Simulation summary

According to r2SCAN, ScZr4Rh (C2/m) has a width of the photon-energy range with hyperbolic dispersion of 0.00 eV and a mean imaginary dielectric constant ε₂ due to interband transitions at wavelengths of 800 to 2500 nm of 49.